crystal  symmetry  case  method  remark  mean lattice thermal conductivity with one isotope of each element at 300 K by the Boltzmann equation in r2SCAN+U [W/(m K)]  lattice thermal conductivity along a at 300 K by the Boltzmann equation in r2SCAN+U [W/(m K)]  lattice thermal conductivity along c at 300 K by the Boltzmann equation in r2SCAN+U [W/(m K)]
Mg₄O₅V  C2/m  temperature: 300  r2SCAN+U  without scattering by spins  30.31  27.57  25.75